- Fe$_{5}$W$_{3}$ (space group R32): r2SCAN+rVV10 E$_{f}$ 0.24 eV/atom
- CsH (space group Cmcm): r2SCAN + spin-orbit coupling hole-band spin splitting 0.00 meV, valence-band spin-splitting constant 0.00 eV Å, conduction-band spin splitting 0.00 meV, CB spin-splitting coefficient α 0.00 eV Å
- Ba$_{2}$Cd$_{2}$Sr (space group P$\bar{3}$m1): DFT (LDA) E$_{f}$ -0.10 eV/atom
- CaCm$_{2}$S$_{4}$ (space group I$\bar{4}$2d): r2SCAN shifted to the HSE06 gap refractive index n (λ → ∞) 2.63, ion-clamped dielectric constant 6.90, refractive index at a wavelength of 589 nm 2.79, Δn(λ → ∞) 0.019, birefringence at 589 nm 0.021, Abbe coefficient 12
- Ba2MgSi2O7 (space group C2/c), Al on Mg's site: r2SCAN with HSE06 band edges (0/+) CTL above the VBM 5.70 eV, (0/+) CTL below the CBM 0.55 eV
- BaIn$_{3}$Zn (space group I$\bar{4}$m2): DFT (r2SCAN) E$_{f}$ -0.44 eV/atom
- C$_{4}$H$_{8}$ClLiO$_{2}$ (space group P2$_{1}$2$_{1}$2$_{1}$): r2SCAN+rVV10 shear modulus μ 7.5 GPa, E 19.0 GPa, Poisson ratio 0.27, volumetric mass density 1.44 g/cm^3, bulk modulus B 13.3 GPa, universal anisotropy index (5G_V/G$_{R}$ + K$_{V}$/K$_{R}$ − 6) 0.84
- Ca3YZr2N6 (space group C2/m), (010) surface, 10.0 Å film: MVS WF 3.90 eV
- CoO$_{6}$PtSr$_{2}$ (space group P$\bar{1}$): hybrid DFT (HSE06) calculated E$_{g}$ 0.40 eV
- AlCsCuF$_{6}$ (space group Imma): hybrid DFT (HSE06) largest absolute integrated magnetization in any Cu atomic sphere 0.84 μ_B
- As$_{2}$Co$_{2}$Ti (space group P$\bar{3}$m1), uniaxial strain ∥ [1$\bar{1}$00]: +0.5%: DFT (PBEsol) volume per atom 14.3 Å^3/atom
- Ti$_{4}$Zn$_{3}$ (space group P6/mmm): DFT (r2SCAN) unscreened free-electron (Drude) plasma energy 4.35 eV, minimum Drude plasma frequency over polarization directions 3.93 eV, ħω of the lowest plasmon 15.35 eV, localized surface plasmon resonance quality factor −ε$_{1}$/ε$_{2}$ at 633 nm 0.16, fraction of incident sunlight absorbed by an opaque specimen 40 %, T$_{vis}$ of a 10 nm film 25 %